Calculated properties

wurtzite AlN, Hf_Al center, in the growth that favours it most
functional: r2SCAN with HSE06 band edges
remark: further charges may be stable
formation energy with Fermi level at valence band top (charge +1): -1.77 eV
formation energy with Fermi level at valence band top (charge -1): 9.02 eV
formation energy with Fermi level at valence band top (charge -2): 14.87 eV